Calculated properties

formula & symmetry & functional & result \\
\hline
CrB-type ZrSi & - & LDA & volume of the unit cell 135.3 Å³; number of formula units Z 4 \\
tetragonal MgF₂ & I4/m & HSE06 & volume of the conventional unit cell 325.9 Å³; number of formula units Z 8 \\
monoclinic RuCrLaSrO₆ & P2₁ & r2SCAN & unit cell volume 238.0 Å³; number of formula units Z 2 \\
tetragonal SnZrTi₂O₈ & I-4 & PET-OMAD-S+D3(BJ) (machine-learned potential) & volume of the unit cell 249.8 Å³; number of atoms in the cell 24 \\